Al2Se2Te (I4_1md), at 300 K by r²SCAN+rVV10 => wavenumber below which vibrational modes carry 50% of the heat current 26 cm^-1, wavenumber below which vibrational modes carry 90% of the heat current 105 cm^-1
BaCuP3Si2 (P2_1/m), at 600 K by r2SCAN => wavenumber below which vibrational modes carry 50% of the heat current 45 cm^-1, wavenumber below which vibrational modes carry 90% of the heat current 223 cm^-1
arupite (Ni3(PO4)2·8H2O), at 300 K by r²SCAN+U+rVV10 => wavenumber below which vibrational modes carry 50% of the heat current 76 cm^-1, wavenumber below which vibrational modes carry 90% of the heat current 155 cm^-1
GdRuO4 (C2/c), at 300 K by r2SCAN => wavenumber below which vibrational modes carry 50% of the heat current 62 cm^-1, wavenumber below which vibrational modes carry 90% of the heat current 206 cm^-1
Cs3BP2 (C2/c), at 300 K by r²SCAN+rVV10 => wavenumber below which vibrational modes carry 50% of the heat current 20 cm^-1, wavenumber below which vibrational modes carry 90% of the heat current 52 cm^-1
Cu3Au-type Ir3Ta, at 300 K by r2SCAN => wavenumber below which vibrational modes carry 50% of the heat current 119 cm^-1, wavenumber below which vibrational modes carry 90% of the heat current 153 cm^-1
ordered InSn0.5Si0.5P2 (Fmm2), at 600 K by r2SCAN => wavenumber below which vibrational modes carry 50% of the heat current 38 cm^-1, wavenumber below which vibrational modes carry 90% of the heat current 81 cm^-1
AgIn3Sb2Te2 (P-4m2), at 600 K by r²SCAN+rVV10 => wavenumber below which vibrational modes carry 50% of the heat current 29 cm^-1, wavenumber below which vibrational modes carry 90% of the heat current 69 cm^-1